DFT results

Q: What does r2SCAN+rVV10 give for SiO$_{2}$(001) [P4$_{1}$2$_{1}$2] on top of Nb(100) (remark: this method missed its lab check)?
A: The static permittivity of the film's bulk crystal along the normal is 3.85 and the electronic permittivity of the film's bulk crystal along the normal is 2.24.

Q: What does r2SCAN+rVV10 give for YOF(0001) on top of Ta(100) (remark: this method missed its lab check)?
A: The static permittivity of the film's bulk crystal along the normal is 11.3 and the electronic permittivity of the film's bulk crystal along the normal is 3.11.

Q: What does r2SCAN+rVV10 give for rhombohedral Al$_{2}$O$_{3}$(0001) on top of TiAl(101) (remark: this method missed its lab check)?
A: The static permittivity of the film's bulk crystal along the normal is 11.2 and the electronic permittivity of the film's bulk crystal along the normal is 3.08.